DFT results

LDA run on TaMoRu4Rh2 (space group P4/mmm, No. 123) finished: unit cell volume (Z = 1) = 110.6 Å³
WC run on SnWS4 (space group Pmma, No. 51) (remark: doubtful: the cells may differ in a second way, such as a distortion that only some of them made, so their differences needn't come from the stated change) finished: unit cell volume = 244.7 Å³, number of atoms in the cell = 12, volume per atom = 20.39 Å³
MACE-MPA-0 (machine-learned potential) run on ordered Zr0.25Ti0.75O2 (space group Pm, No. 6) (remark: doubtful) finished: unit cell volume = 220.8 Å³, number of atoms in the cell = 12
PBE run on Pt2Si3 (space group P63/mmc) finished: unit cell volume (Z = 2) = 162.7 Å³
r2SCAN run on UTaN3 (space group Cmcm, No. 63) finished: unit cell volume (20 atoms) = 240.6 Å³
r2SCAN run on SrAu2Sn (space group P63/mmc, No. 194) finished: unit cell volume = 201.7 Å³, number of atoms in the cell = 8, volume per atom = 25.21 Å³
PBEsol run on ReCr5 (space group P2/m, No. 10) (remark: doubtful: it relaxed to a cell whose proportions differ from the given one's by over 8%) finished: unit cell volume = 71.04 Å³, number of atoms in the cell = 6
PBEsol run on bismuth scandate (space group R3c, No. 161) finished: unit cell volume (hexagonal axes, 30 atoms) = 403.1 Å³
r²SCAN+rVV10 run on Y2PdTe2 (space group P-3m1) finished: unit cell volume (Z = 1) = 159.7 Å³, volume per atom = 31.93 Å³
LDA run on AuSnSb (space group Pmn21, No. 31) finished: unit cell volume = 150.9 Å³, number of atoms in the cell = 6, volume per atom = 25.15 Å³
r2SCAN run on AgAl8 (space group I4/mmm) finished: unit cell volume = 290.2 Å³, number of formula units Z = 2
MACE-MPA-0 (machine-learned potential) run on TaNi4Al5 (space group P4/mmm) finished: unit cell volume = 128.7 Å³, number of atoms in the cell = 10, volume per atom = 12.87 Å³
RPBE run on monoclinic chromium(II) sulfide finished: unit cell volume (8 atoms) = 129.0 Å³
r2SCAN run on ZnSiAsP (space group I212121, No. 24) finished: unit cell volume = 322.3 Å³, number of atoms in the cell = 16
PET-MAD-S 1.6 (machine-learned potential) run on Ag4Sn (space group C2/m, No. 12) (remark: doubtful) finished: unit cell volume = 187.0 Å³, number of formula units Z = 2
r²SCAN-L run on Sc4InSnC2 (space group P-6m2, No. 187) finished: unit cell volume (8 atoms) = 146.7 Å³
r²SCAN+D4 run on La5Si3 (space group I4/mcm) finished: unit cell volume (Z = 4) = 896.3 Å³
MACE-MPA-0 (machine-learned potential) run on Ba3ZrTi2O9 (space group Pmm2) finished: unit cell volume = 212.7 Å³, number of atoms in the cell = 15
PBEsol+D3 run on NaSr2LaTe4 (space group P2/m, No. 10) finished: unit cell volume = 269.4 Å³, number of formula units Z = 1
PBE run on Nb5Ge3 (space group I4/mcm, No. 140) finished: unit cell volume = 542.9 Å³, number of atoms in the cell = 32
rVV10 run on NiNb2S4TeSe (space group P-1, No. 2) finished: unit cell volume (18 atoms) = 383.1 Å³
r2SCAN run on ZrOs (space group Pm-3m, No. 221) finished: unit cell volume = 35.06 Å³, number of atoms in the cell = 2
r2SCAN run on Cs2LaLuO4 (space group C2/m, No. 12) finished: unit cell volume = 311.5 Å³, number of formula units Z = 2
PBEsol run on SrIn6Zn4 (space group P-6m2, No. 187) finished: unit cell volume (11 atoms) = 247.1 Å³